Computed values

In2 Mg2 S4 Se1 (P$\bar{3}$m1, #164) by r²SCAN+rVV10 -> bulk modulus B 43 GPa
Ag1 Cu1 O4 Y2 (P$\bar{6}$m2, #187) by MACE-MPA-0 (machine-learned potential) -> bulk modulus B 106 GPa
Au3 In2 Pd3 (Pmmm, #47) by DFT (r2SCAN) -> bulk modulus B 148 GPa
PdPtCuSn (I-4m2) by DFT (r2SCAN) -> bulk modulus B 177 GPa
Re4 Ta1 Ti3 (Im$\bar{3}$m, #229) by DFT (r2SCAN) -> bulk modulus B 259 GPa
Hf1 O4 Sr2 (I4/mmm, #139), P = 15 GPa by hybrid DFT (HSE06) -> bulk modulus B 199 GPa
Ag1 Cl6 Ir1 Rb2 (Fm$\bar{3}$m, #225) by r²SCAN+rVV10 -> bulk modulus B 41 GPa
Ac1 Fe1 H6 K1 (P3m1, #156) by DFT (r2SCAN) -> bulk modulus B 39 GPa
ScSbO4 (Cmmm) by PET-OMAD-S (machine-learned potential) -> bulk modulus B 177 GPa
BeZn5S4Te2 (Cm) by DFT (PBEsol) -> bulk modulus B 67 GPa
Al7 Au1 La2 (P4mm, #99) by DFT (r2SCAN) -> bulk modulus B 82 GPa
B2 Mg1 O6 Si1 (R$\bar{3}$, #148) by DFT (PBEsol) -> bulk modulus B 172 GPa
Ba2ErNbO6 (Fm-3m, cubic) by DFT (r2SCAN) -> bulk modulus B 154 GPa
PdSO4 (C2/c) by PET-OMAD-S (machine-learned potential) -> bulk modulus B 26 GPa
cubic antiperovskite Sr$_{3}$AsN by r²SCAN+rVV10 -> bulk modulus B 54 GPa
Mg1 Pt9 Sb2 (P4/mmm, #123) by DFT (r2SCAN) -> bulk modulus B 206 GPa
Ca3 Pb1 S4 (I4/mmm, #139) by r²SCAN+rVV10 -> bulk modulus B 62 GPa
Sr2ScZn3Sn4 (P-4m2) by DFT (r2SCAN) -> bulk modulus B 52 GPa
F1 Si3 Sr5 (I4/mcm, #140) by DFT (r2SCAN) -> bulk modulus B 39 GPa
La2 O7 Pb4 (P$\bar{1}$, #2) by r²SCAN+rVV10 -> bulk modulus B 33 GPa
Ca2Cu2Sn (Immm) by DFT (r2SCAN) -> bulk modulus B 57 GPa
Ni1 Pt1 Rh1 (Cm, #8) by DFT (r2SCAN) -> bulk modulus B 237 GPa
Ga3 La3 Rh1 Sn2 (P$\bar{6}$2m, #189) by DFT (r2SCAN) -> bulk modulus B 63 GPa
CrSi2-type niobium digermanide by DFT (PBEsol) -> bulk modulus B 159 GPa
Mn1 N5 Ti4 (I4/mmm, #139) by DFT (r2SCAN) -> bulk modulus B 269 GPa
Zr5BN4 (I4/m) by DFT (r2SCAN) -> bulk modulus B 239 GPa
EuBr$_{2}$ (europium dibromide) (P4/n, #85) by r²SCAN+rVV10 -> bulk modulus B 30 GPa
Cu1 Na3 Nb2 O12 Sb2 (P$\bar{1}$, #2) by DFT (r2SCAN) -> bulk modulus B 87 GPa
RbLiF2 (C2/c) by DFT (r2SCAN) -> bulk modulus B 36 GPa
Al3 As2 B1 P2 (Pmm2, #25) by DFT (LDA) -> bulk modulus B 94 GPa
La6 P5 Te1 (C2/m, #12) by r²SCAN+rVV10 -> bulk modulus B 75 GPa
Al2 Cu4 Ti3 (P$\bar{3}$m1, #164) by DFT (r2SCAN) -> bulk modulus B 140 GPa